DFT results

| formula | space group | case | theory | remark | result |
|---|---|---|---|---|---|
| SrLa3Mn3CrO12 | R3 | at 300 K | r2SCAN+U | - | κ<sub>lat</sub> 2.1 W m-1 K-1; isotopically pure lattice thermal conductivity 2.1 W m-1 K-1; polycrystalline lattice thermal conductivity (100 nm grain size) 2.0 W m-1 K-1; phonon thermal diffusivity 0.74 mm²/s; volumetric heat capacity at constant volume 2.85 MJ/(m³ K); anharmonic phonon line width in % of frequency (heat-capacity-weighted average) 3.2 |
| tellurium-I | - | at 600 K | r2SCAN+rVV10 | - | κ<sub>lat</sub> 0.79 W m-1 K-1; isotopically pure lattice thermal conductivity 0.79 W m-1 K-1; polycrystalline lattice thermal conductivity (100 nm grain size) 0.66 W m-1 K-1; phonon thermal diffusivity 0.65 mm²/s; volumetric heat capacity at constant volume 1.20 MJ/(m³ K); anharmonic phonon line width in % of frequency (heat-capacity-weighted average) 5.2 |
| AgAlP<sub>2</sub>S<sub>6</sub> | C2, No. 5 | at 300 K | r2SCAN+rVV10 | - | κ<sub>lat</sub> 1.3 W m-1 K-1; isotopically pure lattice thermal conductivity 1.3 W m-1 K-1; polycrystalline lattice thermal conductivity (100 nm grain size) 1.0 W m-1 K-1; phonon thermal diffusivity 0.72 mm²/s; volumetric heat capacity at constant volume 1.74 MJ/(m³ K); anharmonic phonon line width in % of frequency (heat-capacity-weighted average) 6.1 |
| SrNb<sub>8</sub>O<sub>14</sub> | Pbam, No. 55 | at 600 K | r2SCAN | - | κ<sub>lat</sub> 2.0 W m-1 K-1; isotopically pure lattice thermal conductivity 2.0 W m-1 K-1; polycrystalline lattice thermal conductivity (100 nm grain size) 1.8 W m-1 K-1; phonon thermal diffusivity 0.63 mm²/s; volumetric heat capacity at constant volume 3.14 MJ/(m³ K); anharmonic phonon line width in % of frequency (heat-capacity-weighted average) 3.9 |
| AgGaGeSe4 | I-4 | at 300 K | r2SCAN+rVV10 | - | κ<sub>L</sub>,a 2.3 W m-1 K-1; κ<sub>L</sub>,b 2.3 W m-1 K-1; lattice thermal conductivity κ<sub>l</sub> in the c direction 2.5 W m-1 K-1 |
| K2Ti(IO3)6 | R-3 | at 300 K | r2SCAN | - | κ<sub>L</sub>,a 1.4 W m-1 K-1; κ<sub>L</sub>,b 1.4 W m-1 K-1; lattice thermal conductivity κ<sub>l</sub> in the c direction 1.3 W m-1 K-1 |
| Cu<sub>2</sub>NiO<sub>4</sub> | C2/c, No. 15 | at 600 K | r2SCAN+U | - | κ<sub>L</sub>,a 3.5 W m-1 K-1; κ<sub>L</sub>,b 4.4 W m-1 K-1; lattice thermal conductivity κ<sub>l</sub> in the c direction 3.6 W m-1 K-1 |
| Bi2FeCrO6 | R3 | at 300 K | r2SCAN+U | - | κ<sub>lat</sub> 3.6 W m-1 K-1; isotopically pure lattice thermal conductivity 3.6 W m-1 K-1; polycrystalline lattice thermal conductivity (100 nm grain size) 2.4 W m-1 K-1; phonon thermal diffusivity 1.3 mm²/s; volumetric heat capacity at constant volume 2.75 MJ/(m³ K); anharmonic phonon line width in % of frequency (heat-capacity-weighted average) 4.2 |
| bismuth nickel manganese oxide | C2/c, No. 15 | at 600 K | r2SCAN+U | - | κ<sub>L</sub>,a 1.6 W m-1 K-1; κ<sub>L</sub>,b 1.5 W m-1 K-1; lattice thermal conductivity κ<sub>l</sub> in the c direction 1.5 W m-1 K-1 |
| TbCuS2 | P21/c | at 300 K | r2SCAN | - | κ<sub>lat</sub> 2.0 W m-1 K-1; isotopically pure lattice thermal conductivity 2.0 W m-1 K-1; polycrystalline lattice thermal conductivity (100 nm grain size) 1.4 W m-1 K-1; phonon thermal diffusivity 0.99 mm²/s; volumetric heat capacity at constant volume 2.06 MJ/(m³ K); anharmonic phonon line width in % of frequency (heat-capacity-weighted average) 4.2 |
| Ba<sub>2</sub>Mo<sub>3</sub>O<sub>10</sub> | C2/m, No. 12 | at 300 K | r2SCAN+U | - | κ<sub>lat</sub> 1.4 W m-1 K-1; isotopically pure lattice thermal conductivity 1.5 W m-1 K-1; polycrystalline lattice thermal conductivity (100 nm grain size) 1.3 W m-1 K-1; phonon thermal diffusivity 0.61 mm²/s; volumetric heat capacity at constant volume 2.36 MJ/(m³ K); anharmonic phonon line width in % of frequency (heat-capacity-weighted average) 4.5 |
| Pt2CrSe6 | C2/m | at 600 K | r2SCAN+rVV10 | metallic, and in good metals electrons carry most of the heat; the lattice part leaves out scattering by electrons, so may be too high | κ<sub>L</sub>,a 0.85 W m-1 K-1; κ<sub>L</sub>,b 8.7 W m-1 K-1; lattice thermal conductivity κ<sub>l</sub> in the c direction 2.7 W m-1 K-1 |
| AgRu<sub>2</sub>(P<sub>2</sub>O<sub>7</sub>)<sub>2</sub> | P-1, No. 2 | at 300 K | r2SCAN | - | lattice thermal conductivity κ<sub>l</sub> in the c direction 1.6 W m-1 K-1 |
| Ca<sub>3</sub>In<sub>2</sub>As<sub>4</sub> | Pnnm, No. 58 | at 600 K | r2SCAN+rVV10 | - | κ<sub>L</sub>,a 0.74 W m-1 K-1; κ<sub>L</sub>,b 0.88 W m-1 K-1; lattice thermal conductivity κ<sub>l</sub> in the c direction 1.5 W m-1 K-1 |
| barium squarate | I4/mcm, No. 140 | at 600 K | r2SCAN | - | κ<sub>L</sub>,a 1.5 W m-1 K-1; κ<sub>L</sub>,b 1.5 W m-1 K-1; lattice thermal conductivity κ<sub>l</sub> in the c direction 2.3 W m-1 K-1 |
| B-V2O5 | C2/c | at 600 K | r2SCAN | - | κ<sub>lat</sub> 3.9 W m-1 K-1; isotopically pure lattice thermal conductivity 3.9 W m-1 K-1; polycrystalline lattice thermal conductivity (100 nm grain size) 3.5 W m-1 K-1; phonon thermal diffusivity 1.1 mm²/s; volumetric heat capacity at constant volume 3.66 MJ/(m³ K); anharmonic phonon line width in % of frequency (heat-capacity-weighted average) 5.0 |